Computed values

formula; symmetry; case; functional; remark; result
monoclinic TiCuTlTe3; P21/m; -; HSE06; -; "theoretical least direct gap 0.55 eV; theoretical band gap with spin-orbit coupling 0.32 eV; theoretical least direct gap with spin-orbit coupling 0.40 eV"
trigonal Mn2CoKO6; P-31m; temperature: 300; r2SCAN+U; -; "share of the heat-carrying phonons' scattering that is by four-phonon collisions at 300 K by the Boltzmann equation in r2SCAN+U 10.0 %; free path beyond which half of the heat is carried at 300 K by the Boltzmann equation in r2SCAN+U 32.4 nm"
Zr(10-10) on ZnV2O6(001); -; -; r2SCAN+rVV10 with HSE06 band edges; this method failed a lab check: a barrier's change between two metals on one substrate; "electron barrier 0.469 eV; hole barrier 3.11 eV"
tetragonal RuK2RbO4; I-4; -; r2SCAN; -; electron effective mass 6.30 electron masses
LaAuAl; Imm2; -; r2SCAN; -; "interband ε2 (0.5 eV) 55; interband ε2 (0.75 eV) 44; interband ε2 (1 eV) 30; interband ε2 (1.25 eV) 29; interband ε2 (1.5 eV) 22; interband ε2 (2 eV) 18"
triclinic C16H4Cl4N4; P-1; at 1.5 GPa; DD-PBE0; -; theoretical band gap 2.8 eV
LiBO2; I-42d; (110) surface; r2SCAN; -; surface ionization energy 6.8 eV
tetragonal AuCo2MnN; P4/mmm; -; PBEsol+DMFT; -; "largest lasting moment of a d shell in the paramagnet 3.537 μB; largest instantaneous moment of a d shell 3.705 μB"
HfGe2O6; C2/c; Ge on Hf's site; r2SCAN with HSE06 band edges; -; "transition level above valence band (+1/0) 1.07 eV; transition level below conduction band (+1/0) 4.89 eV; transition level above valence band (0/-2) 4.92 eV; transition level below conduction band (0/-2) 1.05 eV"
cubic VHfF6; Fm-3m; -; HSE06; -; "theoretical least direct gap 4.07 eV; theoretical band gap with spin-orbit coupling 3.94 eV"
orthorhombic Zn5V; Cmmm; -; PBEsol; without LO-TO splitting; highest zone-center phonon 266 cm⁻¹
FrUSe2; P63/mmc; -; HSE06; -; theoretical least direct gap 0.60 eV